DFT (r2SCAN) run on MnZn3S4 in P3m1 finished: vibrational entropy at 50 K = 25.6 J/(mol K), vibrational entropy at 100 K = 76.8 J/(mol K), vibrational entropy at 200 K = 169.6 J/(mol K), vibrational entropy at 298 K = 238.4 J/(mol K), vibrational entropy at 600 K = 370.4 J/(mol K), vibrational entropy at 1000 K = 470.4 J/(mol K)